Calculated properties

compound, space group, functional, density of electronic states at ε_F [per eV per atom]
ScZr4As5, Immm, r2SCAN, 0.46
Y4Rh7Ge6, Im-3m, r2SCAN, 0.51